Q: What does r2SCAN give for Fe3Pd12Pt (P4/mmm)?
A: The iron 3d occupation number per atom is 6.3, the occupied Fe 3d band center relative to the Fermi level is -4.04 eV, the palladium 4d occupation number per atom is 9.3, the occupied Pd 4d band center relative to the Fermi level is -2.89 eV, the platinum 5d occupation number per atom is 9.0 and the occupied Pt 5d band center relative to the Fermi level is -2.69 eV.

Q: What does r2SCAN give for MgTi4Zn5 (P4/mmm)?
A: The R at λ = 450 nm is 56 %, the R at λ = 550 nm is 51 %, the R at λ = 633 nm is 54 % and the R at λ = 650 nm is 55 %.

Task: estimate the r2SCAN result for LaAu2GeSi (I4mm).
Answer: stiffness matrix element C11 170 GPa, stiffness matrix element C12 53.4 GPa, stiffness matrix element C13 87.2 GPa, stiffness matrix element C33 167 GPa, stiffness matrix element C44 59.5 GPa and stiffness matrix element C66 31.5 GPa

Q: What does r2SCAN give for the (100) surface of ThAsS (P4/nmm) (9.9 Å thick film)?
A: The surface energy γ is 1.1 J/m².

Task: estimate the r2SCAN result for Ta12Sn3Sb (Pmmm).
Answer: plasma frequency ωp 3.29 eV, square root of the mean-square Fermi velocity 2.70 ×10⁵ m/s, ρλ 14.4 ×10⁻¹⁶ Ω m², lowest Drude plasma frequency 3.25 eV, maximum plasma energy ħω_p 3.34 eV and product of bulk resistivity and mean free path (ρ0λ) along the optimal axis 14.0 ×10⁻¹⁶ Ω m²

Q: What does r²SCAN+rVV10 give for Cmc21 SrBi2Ta2O9(100) on a Fm-3m MgS(100) substrate?
A: The interface separation energy is 1.15 J/m², the minimum atom–atom distance between film and substrate is 2.01 Å and the interface dipole barrier is 1.57 eV.

Q: What does HSE06 give for chalcopyrite MgGeAs2 (P = 3 GPa)?
A: The lowest zone-center optical phonon frequency (negative if imaginary) is 68.80 cm⁻¹.

Task: estimate the r2SCAN result for the (0001) surface of Na6PdPb2 (R-3m).
Answer: work function Φ 2.6 eV

Task: estimate the r2SCAN result for LuCu6O8I (Fm-3m).
Answer: principal EFG component Vzz at the O site -11.0 ×10²¹ V/m², O-site field-gradient asymmetry parameter 0.00, O quadrupolar coupling constant CQ (absolute value) 6.81 MHz and highest-frequency O NQR line 2.04 MHz

Task: estimate the r2SCAN result for CuAu-I ordered InGaAs2 (P-4m2).
Answer: Fröhlich binding energy for holes 4 meV and electron polaron binding energy (Fröhlich model) 1 meV

Task: estimate the r2SCAN result for CePdIn2 (Cmcm).
Answer: cerium 5d occupation number per atom 2.1, occupied Ce 5d band center relative to the Fermi level -2.32 eV, cerium 4f occupation number per atom 1.2, occupied Ce 4f band center relative to the Fermi level -0.35 eV, palladium 4d occupation number per atom 9.2 and occupied Pd 4d band center relative to the Fermi level -3.28 eV

Task: estimate the r²SCAN+rVV10 result for Na4HgP2 (R-3m) (at 300 K).
Answer: frequency ω at which the normalized cumulative κL reaches 50% 38 cm⁻¹ and frequency ω at which the normalized cumulative κL reaches 90% 154 cm⁻¹